Computed values

* thallium indium sulfide (R-3m, No. 166): DFT-r2SCAN energy above the convex hull 0.0 meV atom⁻¹, cohesive energy per atom 3.30 eV/atom, volumetric mass density 6.56 g cm⁻³, formation energy E_f calculated with spin–orbit coupling (SOC) -0.662 eV/atom
* Li₂SrCaMg₂Si₂N₆ (C2, No. 5): DFT-r2SCAN me* 0.99 m₀
* Zr₇N₈ (P-1, No. 2): r2SCAN+rVV10 volumetric mass density 6.61 g cm⁻³, energy relative to competing phases 6 meV atom⁻¹, cohesive energy per atom 7.30 eV/atom, N(EF) 0.23 per eV per atom
* Tl5CrBr8 (Cmmm): r2SCAN+U+rVV10 theoretical min. direct gap 1.43 eV, theoretical SOC-corrected band gap 1.39 eV
* TlGa₂F₉ (P321, No. 150): r2SCAN shifted to the HSE06 gap long-wavelength limit of the optical refractive index n∞ 1.53, optical dielectric constant 2.35, refractive index at a wavelength of 589 nm 1.55, double refraction at long wavelengths 0.024, birefringence at 589 nm 0.025, constringence 51
* CdHg₂ZnTe₄ (Amm2, No. 38): DFT-PBEsol bulk modulus 43 GPa
* NbReMo2Se8 (Pmm2), +3% biaxial strain in the (010) plane, other dimensions held: rVV10 frequency of the lowest Γ-point optical mode (negative values denote imaginary frequencies) 19.60 cm⁻¹
* Ca2Pd3O8 (C2/m): DFT-r2SCAN largest ωLO among the polar modes 666 cm⁻¹
* MgCo₃B₂ (P6₄22, No. 181): DFT-r2SCAN theoretical band gap 0.00 eV
* monoclinic perovskite bismuth scandium oxide: r2SCAN + spin-orbit coupling hole-band spin splitting 0.00 meV, VB spin-splitting coefficient α 0.00 eV Å, spin splitting of the conduction band 0.00 meV, conduction band spin splitting parameter αc 0.00 eV Å
* low-temperature germanium disulphide (Fdd2, No. 43), T/K = 300: r2SCAN+rVV10 κ-weighted median phonon group velocity for transport along the least conductive direction 1.3 km/s, median phonon lifetime (heat-carrying modes, minimum-κ direction) 8.3 ps
* non-crystalline iron-cobalt-boron (82 at.% Fe, 8 at.% Co and 10 at.% B): DFT-r2SCAN (remark: a learned potential made the glass; this method failed its lab check) vibrational contribution to the thermal conductivity at 300 K 1 W/mK
* Fe₂B(001) [I4/mcm] on ZnSiN₂(010) [Pna2₁]: r2SCAN+rVV10 minimum interfacial distance 1.45 Å, interface dipole Δ 1.29 eV
* Sr₄CaMg₃ (Pmmm, No. 47): DFT-r2SCAN B/G 2.13, longitudinal speed of sound 3.48 km/s, transverse speed of sound 1.87 km/s, average elastic wave velocity vm 2.09 km/s, ΘD 182 K, minimum lattice thermal conductivity 0.34 W/mK
* MgHf₂TiN₄ (Imma, No. 74): DFT-r2SCAN CIE L* 53, a* 29, CIE 1976 b* coordinate 9, chroma (C*ab) 31
* CuGa₃P₂Se₂ (P-4m2, No. 115), T/K = 600: DFT-r2SCAN κL 4.7 W/mK, phonon thermal conductivity of the isotopically pure crystal 4.7 W/mK, lattice contribution to the thermal conductivity with 100 nm grains 2.6 W/mK, phononic thermal diffusivity 2.4 mm²/s, isochoric heat capacity per unit volume 1.92 MJ/(m³ K), heat-capacity-weighted anharmonic linewidth (% of frequency) 3.2
* CsK₂IrO₄ (I4/mmm, No. 139): r2SCAN shifted to the HSE06 gap theoretical E_onset − Eg 1.07 eV, direct absorption edge (α = 10 μm⁻¹) 2.75 eV, absorption coefficient at 589 nm from direct transitions 0.0063 per μm, limiting efficiency of a 0.5-micrometre-thick solar cell based on the direct absorption spectrum 5.0 %
* LaCuSe₂ (P2₁/c, No. 14): r2SCAN+rVV10 energy above the convex hull 46 meV atom⁻¹, cohesive energy per atom 4.94 eV/atom, volumetric mass density 6.37 g cm⁻³; vs measured: density 6.65 g/cm³ (monoclinic, X-ray)
* Hf₄Fe₃Al₁₆ (P4/mmm, No. 123): DFT-r2SCAN n(Hf 5d) per atom summed over filled states 3.4, occupied Hf 5d band centre relative to EF -2.80 eV, n(Fe 3d) per atom summed over filled states 7.3, occupied Fe 3d band centre relative to EF -1.67 eV, n(Al 3p) per atom summed over filled states 2.2, occupied Al 3p band centre relative to EF -3.85 eV
* Sc₂SnSe (Pmmn, No. 59): DFT-r2SCAN ωp 2.57 eV, root-mean-square Fermi velocity 4.68 ×10⁵ m/s, resistivity–mean free path product (ρλ) 37.9 ×10⁻¹⁶ Ω m², plasma frequency along the direction where it is lowest 1.75 eV, ħω_p (max) 2.98 eV, ρ × λ (best axis) 27.5 ×10⁻¹⁶ Ω m²
* Pb₅Bi₂OSe (P4/mmm, No. 123): MACE-MPA-0 (machine-learned potential) Hill-averaged shear modulus GH 14.25 GPa, VRH-averaged elastic modulus E 38.71 GPa, stiffness matrix element C11 77.55 GPa, stiffness matrix element C12 33.32 GPa, stiffness matrix element C13 27.78 GPa, stiffness matrix element C33 76.45 GPa
* BaLa₂TiN₄ (Cmcm, No. 63): DFT-r2SCAN (remark: has imaginary modes) largest imaginary phonon frequency -57 cm⁻¹, frequency of the highest phonon mode 789 cm⁻¹, maximum ωLO(Γ) 789 cm⁻¹
* Mn4NiIrAl2 (P-4m2): DFT-r2SCAN interband contribution to ε2 at 3 eV 15, interband contribution to ε2 at 5 eV 8.0
* SiTeS (P2₁/c, No. 14), p-type carriers: HSE06 + spin-orbit coupling thermopower at 900 K for a doping level of 1e+18 cm⁻³ 798 uV/K, thermopower at 900 K for a doping level of 1e+19 cm⁻³ 599 uV/K, thermopower at 900 K for a doping level of 1e+20 cm⁻³ 401 uV/K, thermopower at 900 K for a doping level of 1e+21 cm⁻³ 204 uV/K